Computed values

Q: What does HSE06 give for Sr₂GaN in Pnma?
A: The free path beyond which half of the heat is carried at 300 K by the Boltzmann equation in HSE06 is 12.9 nm and the share of the heat-carrying phonons' scattering that is by four-phonon collisions at 300 K by the Boltzmann equation in HSE06 is 10.0 %.

Task: estimate the HSE06 result for MnZr₂Se₄ in C2/m.
Answer: free path beyond which half of the heat is carried at 300 K by the Boltzmann equation in HSE06 15.5 nm and share of the heat-carrying phonons' scattering that is by four-phonon collisions at 300 K by the Boltzmann equation in HSE06 6.1 %